First-principles data

According to r2SCAN with spin–orbit coupling, Tl2AgI3 in R-3 has a magnitude of the valence-band spin splitting of 0.00 meV, a spin-splitting parameter α of the valence band of 0.00 eV Å, a conduction band spin-splitting energy of 0.00 meV and a CB spin-splitting coefficient α of 0.00 eV Å.

At the r2SCAN with spin–orbit coupling level, C10H18Al2N2O12 in C2 shows a magnitude of the valence-band spin splitting of 0.00 meV and a conduction band spin-splitting energy of 0.00 meV.

At the r2SCAN with spin–orbit coupling level, Mg2(BO3)F in R-3c shows a magnitude of the valence-band spin splitting of 0.00 meV, a spin-splitting parameter α of the valence band of 0.00 eV Å, a conduction band spin-splitting energy of 0.00 meV and a CB spin-splitting coefficient α of 0.00 eV Å.

According to r2SCAN with spin–orbit coupling, SrUO2(TeO3)2 in C2/m has a magnitude of the valence-band spin splitting of 0.00 meV, a spin-splitting parameter α of the valence band of 0.00 eV Å, a conduction band spin-splitting energy of 0.00 meV and a CB spin-splitting coefficient α of 0.00 eV Å.

At the r2SCAN with spin–orbit coupling level, Sr2TeSe in P4/mmm shows a magnitude of the valence-band spin splitting of 0.00 meV, a spin-splitting parameter α of the valence band of 0.00 eV Å, a conduction band spin-splitting energy of 0.00 meV and a CB spin-splitting coefficient α of 0.00 eV Å.

At the r2SCAN with spin–orbit coupling level, SrHCl in P4/nmm shows a magnitude of the valence-band spin splitting of 0.00 meV, a spin-splitting parameter α of the valence band of 0.00 eV Å, a conduction band spin-splitting energy of 0.00 meV and a CB spin-splitting coefficient α of 0.00 eV Å.

At the r2SCAN with spin–orbit coupling level, C12H16N2OS in P-1 shows a magnitude of the valence-band spin splitting of 0.00 meV, a spin-splitting parameter α of the valence band of 0.00 eV Å, a conduction band spin-splitting energy of 0.00 meV and a CB spin-splitting coefficient α of 0.00 eV Å.

According to r2SCAN with spin–orbit coupling, AgScTe2 in P2/m has a magnitude of the valence-band spin splitting of 0.00 meV, a spin-splitting parameter α of the valence band of 0.00 eV Å, a conduction band spin-splitting energy of 0.00 meV and a CB spin-splitting coefficient α of 0.00 eV Å.